Q: What does r2SCAN meta-GGA give for K2Pt2In (P4/mbm)?
A: The unit cell volume is 255.7 Å³, the number of formula units Z is 2 and the volume per atom is 25.57 Å³.

Q: What does MEAM (force field) give for Pt2Cu (I4/mmm, #139)?
A: The unit cell volume is 84.22 Å³ and the number of formula units Z is 2.

Task: estimate the r2SCAN meta-GGA result for Ni8Ge2Sb (C2/m).
Answer: unit cell volume (22 atoms) 263.1 Å³

Task: estimate the r2SCAN meta-GGA result for MgRhZnGa (F-43m, #216).
Answer: unit cell volume (Z = 4) 233.8 Å³

Q: What does DFT (PBEsol) give for K2CoNiF6 (P4/mmm, #123) (remark: doubtful: the run may have ended in a false, metastable or unconverged electronic or spin state)?
A: The unit cell volume (Z = 1) is 129.4 Å³.

Q: What does PET-MAD-S 1.6 (machine-learned potential) give for Tl2SrZn2S4 (C2/m, #12)?
A: The unit cell volume (Z = 2) is 465.9 Å³ and the volume per atom is 25.88 Å³.

Task: estimate the DFT (PBE) result for RbAg2SbS4 (P3_221, #154).
Answer: unit cell volume 665.5 Å³ and number of formula units Z 3

Q: What does r2SCAN meta-GGA give for NpAu2Sn2 (I4/mmm, #139) (remark: not the ground state)?
A: The unit cell volume is 240.2 Å³ and the number of formula units Z is 2.

Task: estimate the PBEsol+D3(BJ) result for chalcopyrite AgAlS2 (I-42d).
Answer: unit cell volume (Z = 4) 321.4 Å³

Q: What does DFT (PBEsol) give for Cr4Al11 (P-1, #2) (remark: doubtful: the cell's symmetry or starting geometry may have kept it from a lower structure)?
A: The unit cell volume is 215.9 Å³ and the number of atoms in the cell is 15.

Q: What does r2SCAN meta-GGA give for Hg3Zn2Te5 (R3m, #160)?
A: The unit cell volume (hexagonal axes) is 980.0 Å³ and the number of formula units Z is 3.

Q: What does DFT (PBE) give for divanadium carbide (V2C) (P-3m1, #164)?
A: The unit cell volume (Z = 1) is 32.92 Å³.